Within DFT (r2SCAN), Sc₄SeS₂ [No. 166] is found to have a shear modulus of 47 GPa and a Young's modulus of 119 GPa. BaNiF₅ [No. 19] was studied in r2SCAN+U, where its shear modulus equals 26.7 GPa, its Young's modulus equals 69.0 GPa, its Poisson ratio equals 0.29, its density equals 5.10 g/cm³, its hydrostatic bulk modulus equals 53.3 GPa and its universal anisotropy index equals 0.79. Within r2SCAN+U, Li₅Fe₄SiO₄(PO₄)₃ [No. 1] is found to have a shear modulus of 26 GPa and a Young's modulus of 68 GPa. Co₃GaB [No. 221] was studied in DFT (r2SCAN), where its shear modulus equals 101 GPa and its Young's modulus equals 259 GPa. Within DFT (r2SCAN), Na2Nb4O7(SeO3)4 [P-1] is found to have a shear modulus of 36.6 GPa, a Young's modulus of 91.6 GPa, a Poisson ratio of 0.25, a density of 4.11 g/cm³, a hydrostatic bulk modulus of 55.3 GPa and a universal anisotropy index of 1.3. Within DFT (r2SCAN), Bi₂Pt₂O₇ [No. 227] is found to have a shear modulus of 82.7 GPa, a Young's modulus of 218 GPa, a Poisson ratio of 0.32, a density of 10.8 g/cm³, a hydrostatic bulk modulus of 199 GPa and a universal anisotropy index of 0.10. Mg3Pt4Zn [I4/mmm] was studied in DFT (r2SCAN), where its shear modulus equals 66.7 GPa, its Young's modulus equals 174 GPa, its Poisson ratio equals 0.31, its density equals 12.6 g/cm³, its hydrostatic bulk modulus equals 150 GPa and its universal anisotropy index equals 0.99. Within DFT (r2SCAN), FeAs₂S₄ [No. 62] is found to have a shear modulus of 18 GPa and a Young's modulus of 44 GPa. Within DFT (r2SCAN), MnCo₃Ga₈ [No. 123] is found to have a shear modulus of 64 GPa and a Young's modulus of 160 GPa. Within r2SCAN+U, Y7BiMn8Te8O48 [P-1] is found to have a shear modulus of 69 GPa and a Young's modulus of 179 GPa. Within DFT (r2SCAN), Zn₇Ge(SH)₈Cl₈ [No. 1] is found to have a shear modulus of 6 GPa and a Young's modulus of 16 GPa. VMnCo₄Si₂ [No. 166] was studied in DFT (r2SCAN), where its shear modulus equals 121 GPa and its Young's modulus equals 309 GPa. V₄Mo₃Al [No. 123] was studied in DFT (r2SCAN), where its shear modulus equals 70.0 GPa, its Young's modulus equals 189 GPa, its Poisson ratio equals 0.35, its density equals 7.52 g/cm³, its hydrostatic bulk modulus equals 213 GPa and its universal anisotropy index equals 0.44. BaCoRuP₂ [No. 119] was studied in DFT (r2SCAN), where its shear modulus equals 59.9 GPa, its Young's modulus equals 150 GPa, its Poisson ratio equals 0.25, its density equals 6.34 g/cm³, its hydrostatic bulk modulus equals 97.4 GPa and its universal anisotropy index equals 0.70. Within DFT (r2SCAN), Ti₆VAl₅ [No. 10] is found to have a shear modulus of 67.1 GPa, a Young's modulus of 168 GPa, a Poisson ratio of 0.25, a density of 4.05 g/cm³, a hydrostatic bulk modulus of 114 GPa and a universal anisotropy index of 1.8. Within DFT (r2SCAN), Hf4Zr6Ga3Sb3 [P-62m] is found to have a shear modulus of 64 GPa and a Young's modulus of 164 GPa.